| crystal | symmetry | functional | result |
|---|---|---|---|
| tetragonal RhCaGe | P4/nmm | r²SCAN | energy above the ground-state hull 13 meV/atom; cohesion energy 4.62 eV per atom; total density of states (TDOS) at EF 0.48 per eV per atom; γ_bare 3.42 mJ/(mol K²); D_calc 5.91 g/cm^3 |
| monoclinic GaCu2Y2 | C2/c | r²SCAN | energy above the ground-state hull 32 meV/atom; cohesion energy 4.19 eV per atom; total density of states (TDOS) at EF 0.47 per eV per atom; γ_bare 5.50 mJ/(mol K²); D_calc 6.37 g/cm^3 |
| orthorhombic Ir3Mn | Pmmm | r²SCAN | energy above the ground-state hull 47 meV/atom; cohesion energy 6.36 eV per atom; total density of states (TDOS) at EF 0.73 per eV per atom; γ_bare 6.88 mJ/(mol K²); D_calc 18.79 g/cm^3; ΔEf with SOC -0.210 eV per atom |
| tetragonal RuWV2 | P4/mmm | r²SCAN | energy above the ground-state hull 19 meV/atom; cohesion energy 6.16 eV per atom; total density of states (TDOS) at EF 0.42 per eV per atom; γ_bare 4.00 mJ/(mol K²); D_calc 11.59 g/cm^3; ΔEf with SOC -0.255 eV per atom |
| Co12Zn2P7 | P-6 | r²SCAN | energy above the ground-state hull 42 meV/atom; cohesion energy 4.35 eV per atom; total density of states (TDOS) at EF 0.36 per eV per atom; γ_bare 17.8 mJ/(mol K²); D_calc 7.53 g/cm^3 |
| monoclinic PuLiAs2 | Pm | r²SCAN | energy above the ground-state hull 0.0 meV/atom; cohesion energy 3.65 eV per atom; total density of states (TDOS) at EF 0.13 per eV per atom; γ_bare 1.20 mJ/(mol K²); D_calc 8.16 g/cm^3; ΔEf with SOC -1.003 eV per atom |
| tetragonal FeYbO4 | I4_1/amd | r²SCAN+U | energy above the ground-state hull 227 meV/atom; total density of states (TDOS) at EF 0.07 per eV per atom; γ_bare 1.02 mJ/(mol K²); D_calc 6.37 g/cm^3; ΔEf with SOC -1.985 eV per atom |
| MnCu3 | I4/mmm | r²SCAN | energy above the ground-state hull 12 meV/atom; cohesion energy 3.76 eV per atom; total density of states (TDOS) at EF 0.31 per eV per atom; γ_bare 2.92 mJ/(mol K²); D_calc 8.32 g/cm^3 |